Within r2SCAN, La2Mg2Y [No. 65] is found to have a real part of the dielectric function at 633 nm of -10 and an imaginary part of the dielectric function at 633 nm of 19.

BaMg5Si3 [No. 63] was studied in r2SCAN, where its real part of the dielectric function at 633 nm equals 23 and its imaginary part of the dielectric function at 633 nm equals 21.

Within r2SCAN+rVV10, Au3BaSb [No. 63] is found to have a real part of the dielectric function at 633 nm of -0.88 and an imaginary part of the dielectric function at 633 nm of 17.

HfPo [No. 194] was studied in r2SCAN, where its real part of the dielectric function at 633 nm equals 3.1 and its imaginary part of the dielectric function at 633 nm equals 23.

Ag2AlAu [No. 139] was studied in r2SCAN, where its real part of the dielectric function at 633 nm equals -15 and its imaginary part of the dielectric function at 633 nm equals 15.

B2Ru5Sc2W [No. 127] was studied in r2SCAN, where its real part of the dielectric function at 633 nm equals 19 and its imaginary part of the dielectric function at 633 nm equals 26.

Within r2SCAN, BaPd2Ge [R-3m] is found to have a real part of the dielectric function at 633 nm of -0.13 and an imaginary part of the dielectric function at 633 nm of 10.

Within r2SCAN, Al5Ba2Ga3 [No. 72] is found to have a real part of the dielectric function at 633 nm of 8.1 and an imaginary part of the dielectric function at 633 nm of 31.

AuIr2Zn4 [No. 65] was studied in r2SCAN, where its real part of the dielectric function at 633 nm equals -2.1 and its imaginary part of the dielectric function at 633 nm equals 12.

AsBa2GaPd6 [No. 166] was studied in r2SCAN, where its real part of the dielectric function at 633 nm equals 3.4 and its imaginary part of the dielectric function at 633 nm equals 16.

NbPt3Rh [No. 63] was studied in r2SCAN, where its real part of the dielectric function at 633 nm equals 6.5 and its imaginary part of the dielectric function at 633 nm equals 40.

Within r2SCAN, NbCo3Ga2 [P4/mmm] is found to have a real part of the dielectric function at 633 nm of 3.0 and an imaginary part of the dielectric function at 633 nm of 18.